formula & symmetry & method & remark & result \\
\hline
La2NbIr4Si3 & P-4m2 & DFT (r2SCAN) & - & μ0M 0.021 T; spin polarization P at the Fermi energy 5 % \\
rubidium copper chloride (Rb2Cu2Cl5) & Ima2 & r2SCAN+rVV10 & - & μ0M 0.033 T; spin polarization P at the Fermi energy -81 % \\
CrHBr4 & C2/c & r2SCAN+U+rVV10 & - & μ0M 0.21 T \\
yttrium manganese arsenide (YMn6As4) & P-6m2 & DFT (r2SCAN) & - & μ0M 0.048 T; spin polarization P at the Fermi energy 7 % \\
zinc nickel protactinium oxide (Zn2NiPaO6) & C2/c & r2SCAN+U & - & μ0M 0.095 T; spin polarization P at the Fermi energy 99 % \\
C12H16Cl2N4Ni & P2_1/c & r2SCAN+rVV10 & - & μ0M 0.068 T \\
Zr2Cr4Fe3C3 & C2/c & DFT (r2SCAN) & - & μ0M 0.84 T; spin polarization P at the Fermi energy 26 % \\
Fe-Ni-Cu compound FeNiCu & Imm2 & DFT (r2SCAN) & - & μ0M 1.24 T; spin polarization P at the Fermi energy -41 % \\
Y-Zn compound Y2Zn3 & Fdd2 & DFT (r2SCAN) & - & μ0M 0.069 T; spin polarization P at the Fermi energy -18 % \\
Ti-Ta-Co compound Ti2TaCo3 & Imma & DFT (r2SCAN) & - & μ0M 0.53 T; spin polarization P at the Fermi energy 70 % \\
rubidium potassium manganese chloride (Rb2KMnCl6) & P2_1/c & r2SCAN+U+rVV10 & - & μ0M 0.16 T \\
Ce-Pd-In compound Ce2Pd2In & P4/mbm & DFT (r2SCAN) & - & μ0M 0.19 T \\
Fe-Al compound Fe7Al & Fm-3m & DFT (r2SCAN) & - & μ0M 2.25 T; spin polarization P at the Fermi energy -64 % \\
Mn-Pd-Ga compound Mn3Pd12Ga & P4/mmm & DFT (r2SCAN) & - & μ0M 0.73 T; spin polarization P at the Fermi energy -25 % \\
Ta-Fe compound TaFe & Pm-3m & DFT (r2SCAN) & - & μ0M 0.40 T; spin polarization P at the Fermi energy 67 % \\
Ni-Ir compound Ni3Ir & R-3m & DFT (r2SCAN) & - & μ0M 0.71 T; spin polarization P at the Fermi energy -57 % \\
Ir-Fe-Al compound Ir2FeAl & Fm-3m & DFT (r2SCAN) & - & μ0M 0.98 T; spin polarization P at the Fermi energy -72 % \\
Fe-Co compound FeCo3 & Pnma & DFT (r2SCAN) & - & μ0M 2.14 T; spin polarization P at the Fermi energy -71 % \\
Hf-Cr-Fe-Al compound HfCrFeAl & F-43m & DFT (r2SCAN) & - & μ0M 0.59 T \\
barium niobium vanadium oxide (BaNbV2O8) & P-3m1 & r2SCAN+U & - & μ0M 0.060 T; spin polarization P at the Fermi energy 100 % \\
lithium gallium protactinium chloride (LiGaPaCl6) & P-31c & r2SCAN+rVV10 & - & μ0M 0.047 T \\
strontium osmium fluoride (SrOs2F11) & I4/mcm & DFT (r2SCAN) & - & μ0M 0.27 T \\
Sc-Pt-Al compound Sc2Pt3Al9 & C2/c & DFT (r2SCAN) & - & μ0M 0.053 T; spin polarization P at the Fermi energy 87 % \\
tungsten iron silicide (W2Fe3Si) & P6_3/mmc & DFT (r2SCAN) & - & μ0M 1.13 T; spin polarization P at the Fermi energy 11 % \\
Ti-Ta-Mn compound TiTaMn4 & P6_3mc & DFT (r2SCAN) & the magnetic order is undecided & μ0M 0.35 T; abs((N_↑ − N_↓)/(N_↑ + N_↓)) at EF 24 % \\
chromium manganese antimonide (CrMnSb2) & P-3m1 & DFT (r2SCAN) & - & μ0M 0.95 T; spin polarization P at the Fermi energy 64 % \\
Y-Mg-Ni compound Y4MgNi & F-43m & DFT (r2SCAN) & - & μ0M 0.058 T; spin polarization P at the Fermi energy -7 % \\
Fe2Ni7Zn2 & P-1 & DFT (r2SCAN) & - & μ0M 0.91 T; spin polarization P at the Fermi energy -47 % \\
sodium silver barium fluoride (Na4Ag3BaF12) & Im-3 & DFT (r2SCAN) & - & μ0M 0.13 T \\
francium silver nickel fluoride (Fr2AgNiF6) & I4/mmm & r2SCAN+U & - & μ0M 0.067 T \\
cesium vanadium bromide (Cs2VBr5) & I4mm & r2SCAN+U+rVV10 & - & μ0M 0.077 T \\
strontium bismuth scandium oxide (SrBi2ScO6) & R3 & DFT (r2SCAN) & - & μ0M 0.075 T; spin polarization P at the Fermi energy 34 % \\